Calculated properties

[r2SCAN+SOC] HfZr3W4N4 (space group I4mm): DOS near EF (about ±0.4 eV) = 0.390 states/eV per atom
[PBEsol] Co₄Pd₃Pt (space group I4/mmm, No. 139): DOS near EF (about ±0.2 eV) = 1.171 states/eV per atom, spin polarization near the Fermi level = -74.74 %, largest local magnetic moment (spin contribution) = 1.852 μ_B, orbital magnetic moment of the most magnetic element = 0.106 μ_B